Calculated properties

In the lab, SnS (Pnma) shows a formation enthalpy of -100 kJ/mol (298 K). rVV10 predicts that SnS [Pnma, no. 62] (remark: doubtful: it includes the strain energy of another functional's geometry) has a formation energy of -0.58 eV atom⁻¹.
r2SCAN+rVV10 predicts that Pt₂Mg₃K [P6/mmm, no. 191] has a formation energy of -0.44 eV atom⁻¹.
r2SCAN gives Na2ZrGe2O7 [C2/c] a formation energy of -2.38 eV atom⁻¹.
r2SCAN+rVV10 predicts that HgBaSbH [P4/nmm, no. 129] has a formation energy of -0.62 eV atom⁻¹.
r2SCAN+rVV10 gives PtK₂S₂ [Immm, no. 71] a formation energy of -1.12 eV atom⁻¹.
r2SCAN predicts that CuNi2O2(BO3) [P2/m] has a formation energy of -1.46 eV atom⁻¹.
r2SCAN+U gives WGdRa₂O₆ [Cmc2₁, no. 36] a formation energy of -3.00 eV atom⁻¹.
r2SCAN+rVV10 predicts that Ba₂HOBr [Cmme, no. 67] has a formation energy of -2.15 eV atom⁻¹.
r2SCAN gives Tl₂Pd₆B [Fm3̄m, no. 225] a formation energy of -0.31 eV atom⁻¹.
PBE gives CoAsS [P2₁/c, no. 14] a formation energy of -0.45 eV atom⁻¹.
r2SCAN gives ZnPtC₂N₂ [I4/mmm, no. 139] a formation energy of 0.22 eV atom⁻¹.
r2SCAN+rVV10 gives GaSbO₄ [I4₁md, no. 109] a formation energy of -1.87 eV atom⁻¹.
r2SCAN predicts that CoSbTe [Pmn21] has a formation energy of -0.18 eV atom⁻¹.
As measured, CrBr2 (C2/m) has a formation enthalpy of -302.1 kJ/mol (monoclinic, 298 K). r2SCAN+rVV10 gives CrBr₂ [C2/m, no. 12] a formation energy of -0.99 eV atom⁻¹.
r2SCAN predicts that NbYSi [I4/mmm, no. 139] has a formation energy of -0.68 eV atom⁻¹.
r2SCAN gives CuOsO2 [R-3m] (no spin) a formation energy of -0.39 eV atom⁻¹.
PET-MAD-S 1.6 (machine-learned potential) gives Li2PdAl [F-43m] a formation energy of -0.52 eV atom⁻¹.
PBEsol predicts that Ni₂ZrLiH₆ [P4/mmm, no. 123] has a formation energy of -0.41 eV atom⁻¹.
PBE predicts that L12 PbPt₃ has a formation energy of -0.07 eV atom⁻¹.
r2SCAN predicts that ZnMn₂As₂ [P4₂/nmc, no. 137] has a formation energy of -0.35 eV atom⁻¹.
TPSS predicts that Al₃P₂Sb [Imm2, no. 44] has a formation energy of -0.43 eV atom⁻¹.
r2SCAN predicts that Ag₅La₂Ca₃ [R3̄m, no. 166] has a formation energy of -0.29 eV atom⁻¹.
Measurements on CuI (F-43m) find a formation enthalpy of -67.9 kJ/mol (298.15 K). r2SCAN+rVV10 gives CuI [P3m1] a formation energy of -0.14 eV atom⁻¹.
r2SCAN+rVV10 gives SnMnCs₂Cl₆ [P4/mmm, no. 123] a formation energy of -1.84 eV atom⁻¹.
r2SCAN predicts that Sn₄Hg₆Na₃F₂₃ [P1, no. 1] has a formation energy of -2.32 eV atom⁻¹.
r2SCAN gives Heusler AlAu₂Sc a formation energy of -0.73 eV atom⁻¹.
LAK predicts that ordered In₀.₅Ga₀.₅P [P3m1, no. 156] (remark: doubtful: it includes the strain energy of another functional's geometry) has a formation energy of -0.46 eV atom⁻¹.
r2SCAN gives Ti₂BiKO₆ [R3, no. 146] a formation energy of -2.64 eV atom⁻¹.
Experimentally, Rb2CO3 (β) has a formation enthalpy of -269.6 kcal/mol, or -1.949 eV/atom (298 K). PBE predicts that Rb₂CO₃ [P6₃/mcm, no. 193] has a formation energy of -1.67 eV atom⁻¹.
r2SCAN+rVV10 gives Na₃C [P3̄, no. 147] a formation energy of 0.01 eV atom⁻¹.
PBE predicts that ordered PdGe₀.₅Si₀.₅ [Pmm2, no. 25] (remark: doubtful: it includes the strain energy of another functional's geometry) has a formation energy of -0.41 eV atom⁻¹.
r2SCAN predicts that CuRhRuTa [P4mm, no. 99] has a formation energy of -0.33 eV atom⁻¹.